DFT results

rev-vdW-DF2 predicts that TlBiTe2 (R-3m) has a volume of the conventional unit cell (hexagonal axes, 12 atoms) of 434.1 Å³.